DFT results

1. AlN (space group Fm-3m), (110) surface, 21.5 Å film: HSE06 hybrid DFT surface electron affinity χ 2.95 eV; vs expt.: AlN (wurtzite, P63mc): surface electron affinity = 1.9 eV (298 K)
2. Ga2NAs, (11-20) surface slab, roughly 7 angstroms thick, using the ordered phase's crystallographic axes, outermost arsenic atoms replaced by antimony: WC electron affinity χ 4.07 eV